Simulation summary

Task: estimate the r2SCAN+rVV10 with HSE06 band edges result for a silver-on-gallium antisite (Ag_Ga) in AgGaSiSe₄ (space group I4̄, No. 82) (in the growth limit that most favours this defect) (remark: further charges may be stable).
Answer: energy of formation for net charge -1 with the electron chemical potential at the VBM 1.75 eV, energy of formation for net charge -2 with the electron chemical potential at the VBM 3.01 eV, energy of formation for net charge -3 with the electron chemical potential at the VBM 6.11 eV and energy of formation for net charge -4 with the electron chemical potential at the VBM 8.85 eV